Computed values

Ti2Pd2GaSb (Ama2), at 5 GPa | DFT-PBEsol | mean atomic volume 18 Å3/atom
Zn2Ca3Sr (P4/mmm) | PET-OMAD-S (machine-learned potential) | bulk elastic modulus 24 GPa
CaSeO4 (Cmce) | DD-r2SCANH with spin-orbit coupling | calculated band-gap energy 8.1 eV
GeNbO (P-421m) | DFT-r2SCAN (remark: the magnetic order is undecided) | unsigned degree of spin polarisation at EF 27 % | energy by which FM order is favored over the best competing order 1 meV per magnetic atom
MgSHCl (P63mc) | r2SCAN+rVV10 shifted to the HSE06 gap | direct optical absorption onset E_onset at 1 μm⁻¹ 6.02 eV | calculated excess of the optical onset over the energy gap 1.20 eV | direct optical absorption onset E_onset at 10 μm⁻¹ 6.56 eV | direct-transition absorption coefficient α(589 nm) 0.00 per μm | ideal solar cell efficiency η (thickness L = 0.5 μm, direct absorption) 0.0 %
MgBe4Se5 (I-4) | r2SCAN+rVV10 | net magnetization 0.0 μB per atom
SnMgSiO5 (Cc) | MACE-MPA-0 (machine-learned potential) | lowest optical-branch frequency at the BZ center (negative for an imaginary mode) 101.7 cm⁻¹
PdRh4Ta3 (Pmma) | DFT-r2SCAN | CIE L* 81 | CIE 1976 a* coordinate 0.00 | CIELAB b* (+ yellow, − blue) 1 | CIELAB chroma 1
SnAg2BaSe4 (I222) | HSE06 + spin-orbit coupling | intrinsic conductivity per unit relaxation time (σ/τ) at T = 600 K 0.00047 ×10¹⁸ per Ω m s | intrinsic conductivity per unit relaxation time (σ/τ) at T = 900 K 0.015 ×10¹⁸ per Ω m s
La2O2Se (P63/mmc) | DFT-r2SCAN | Bader partial charge averaged over La sites 2.03 e | Bader partial charge averaged over O sites -1.37 e | Bader partial charge averaged over Se sites -1.31 e
In5Se (Cm), (010) surface, 7.7 Å film | DFT-r2SCAN (remark: doubtful: it includes the strain energy of another functional's geometry) | surface formation energy 0.3 J m⁻²
Pt3Co4Sb (R-3m) | DFT-r2SCAN | net magnetization 0.0 μB per atom
Ir2NbTaGe2 (Pm) | DFT-r2SCAN | bulk modulus divided by modulus of rigidity 2.49 | longitudinal wave velocity 5.10 km/s | vt 2.61 km/s | Debye velocity 2.92 km/s | characteristic Debye temperature Θ 333 K | κL,min 0.84 W/m·K
mückeite (NiCuBiS3) | DFT-r2SCAN | Bader partial charge averaged over Bi sites 1.19 e | Bader partial charge averaged over Cu sites 0.56 e | Bader partial charge averaged over Ni sites 0.50 e | Bader partial charge averaged over S sites -0.75 e
CuCsF6 (R-3), +0.5% isotropic strain within the (10-10) plane | DFT-HSE06 | c-axis lattice parameter 8.010 Å | theoretical density 3.567 g/cm^3 | mean distance to the closest neighbouring atom 1.930 Å | minimum distance from F to its nearest neighbors 1.752 Å | maximum first-shell F–neighbour separation r_max 1.752 Å | relative change in the (10-10) interplanar spacing -0.358 %
Zr3Pb2S8 (C2/m) | r2SCAN+rVV10 shifted to the HSE06 gap | calculated excess of the optical onset over the energy gap 0.33 eV | direct optical absorption onset E_onset at 10 μm⁻¹ 2.40 eV | direct-transition absorption coefficient α(589 nm) 5.7 per μm | ideal solar cell efficiency η (thickness L = 0.5 μm, direct absorption) 17.7 %
Mg2Zr3Zn2 (I4/mmm) | DFT-r2SCAN | mean atomic volume 20 Å3/atom
RuMgAs (Pnma) | DFT-r2SCAN | density of electronic states at εF 0.44 per eV per atom
Ti4C3As (P63/mmc) | DFT-r2SCAN | bare Drude plasma energy 3.49 eV | minimum unscreened plasma energy over polarizations 3.38 eV | lowest plasmon energy 12.27 eV | absorptance averaged over the solar spectrum in the opaque limit 45 % | daylight transmittance of a 10 nm film 26 % | spectral extent of optical hyperbolicity 0.00 eV
Fe5Pt3 (Cmmm) | DFT-r2SCAN | bulk elastic modulus 201 GPa
ZrTa2N3 (P63/mmc), lattice fixed to that of Ta2NbN3 | DFT-r2SCAN | phonon resistivity ρph perpendicular to c at T = 300 K 19.39 uOhm cm | ρph(300 K) along c 57.03 uOhm cm | electron-phonon coupling strength λ 0.631 | electronic mean free path at T = 300 K 6.331 nm
AgTeF6 (P-31c) | DFT-HSE06 | calculated band-gap energy 0.0 eV
RhLa2Se (R-3m) | DFT (LDA) | enthalpy of formation -1.3 eV/atom
MoSi2 (P4/mmm) | DFT-r2SCAN | ρλ product along [001] 5.586 10⁻¹⁶ Ω m²
PtCr4Mo (F-43m) | DFT-r2SCAN | enthalpy of formation 0.2 eV/atom
α-AlF3, Cu interstitial (Cu_i) | r2SCAN with HSE06 band edges | zero-phonon line energy E_ZPL for capture of an electron by the defect with charge +2 7.68 eV | relaxation energy for electron capture in charge state +2 1.91 eV | avg. phonon energy (e⁻ capture at q = +2) 60 meV | lower bound on the Huang–Rhys factor S for electron capture in charge state +2 31.7 | classical NMP barrier (e⁻ capture, initial charge state +2) 4.34 eV | emission maximum assuming radiative electron capture by a center of charge +2 5.76 eV
PdLiCsF6 (P312) | DFT-r2SCAN | 5p orbital population per Cs atom (occupied states) 6.0 | centre of gravity of the occupied Cs 5p states with respect to the top of the valence band -4.88 eV | 4d orbital population per Pd atom (occupied states) 7.5 | centre of gravity of the occupied Pd 4d states with respect to the top of the valence band -3.14 eV | 2p orbital population per F atom (occupied states) 5.6 | centre of gravity of the occupied F 2p states with respect to the top of the valence band -2.43 eV
Mn4Pd5Pt4 (I4/m) | DFT-r2SCAN | total DOS at the Fermi energy calculated with SOC 0.62 per eV per atom
1:2 ordered perovskite Ta2CaBa3O9 | DFT-r2SCAN | lowest optical-branch frequency at the BZ center (negative for an imaginary mode) 70.87 cm⁻¹ | direction-averaged optical dielectric constant 4.209 | n∞ (orientational average) 2.052 | double refraction (ne − no) -0.032
9R-RuBaO3 | SOGGA11 | density of states within about 0.4 eV of the Fermi energy 0.582 states/eV per atom
Rb3PS4 (Pnma) | r2SCAN+rVV10 | conduction-band effective mass along b 0.68 m_e | conduction-band effective mass along a 2.2 m_e | conduction-band effective mass along c 3.0 m_e
Zn3AuLa (Cmcm) | DFT-r2SCAN | CIE L* 82 | CIE 1976 a* coordinate -2 | CIELAB b* (+ yellow, − blue) 2 | CIELAB chroma 3